First-principles data

## chromium niobium nitride (CrNbN$_2$) [P$\bar{6}$m2, No. 187]
PBE results
volume of the unit cell (4 atoms): 39.12 Å³
volume per atom: 9.780 Å³

## B2 PtSc [Pm$\bar{3}$m, No. 221]
PET-OMAD-S (machine-learned potential) results
unit cell volume: 34.60 Å³
number of formula units Z: 1
volume per atom: 17.30 Å³

## α-quartz BeF$_2$
r2SCAN+rVV10 results
unit cell volume: 94.05 Å³
number of formula units Z: 3

## ScIBr [P21/m]
r2SCAN+rVV10 results
cell volume (Z = 2): 186.3 Å³
volume per atom: 31.05 Å³

## MgPd2In [P4/mmm]
PET-OMAD-S (machine-learned potential) results
cell volume (4 atoms): 65.27 Å³
volume per atom: 16.32 Å³

## YSc4InN6 [Cm]
SevenNet-0+D3(BJ) (machine-learned potential) results
unit-cell volume (24 atoms): 287.8 Å³

## Ga [Im-3m]
WC results
unit cell volume (2 atoms): 36.47 Å³

## CuP$_2$Si [I$\bar{4}$2d, No. 122]
PET-OMAD-S (machine-learned potential) results
cell volume V: 279.3 Å³
number of atoms in the cell: 16

## hafnium vanadium carbide (Hf$_2$VC$_2$) [R$\bar{3}$m, No. 166]
r2SCAN results
unit cell volume (hexagonal axes): 198.7 Å³
number of atoms in the cell: 15

## c-AsB
PET-OMAD-S (machine-learned potential) results
unit cell volume: 109.1 Å³
number of formula units Z: 4
volume per atom: 13.64 Å³

## lithium niobium oxide (Li$_5$NbO$_5$) [C2/m, No. 12]
r2SCAN results
unit cell volume: 213.0 Å³
number of formula units Z: 2

## Al$_4$As$_2$PSb [R3m, No. 160]
r2SCAN results
cell volume (hexagonal axes): 571.2 Å³
number of atoms in the cell: 24

## Fe$_5$CoRh$_2$ intermetallic [I4/mmm, No. 139]
MACE-MPA-0 (machine-learned potential) results
conventional cell volume: 204.7 Å³
number of atoms in the cell: 16

## rhombohedral Ge₄SSeTe₂ [R-3m, No. 166]
LDA results
volume of the conventional unit cell (hexagonal axes): 540.1 Å³
number of formula units Z: 3

## Ge$_5$OSe$_4$ [P$\bar{3}$, No. 147]
r2SCAN+rVV10 results
volume of the conventional unit cell (Z = 6): 1339 Å³

## CsSnCl2Br [Cm]
PBEsol+D3 results
unit-cell volume (Z = 2): 342.1 Å³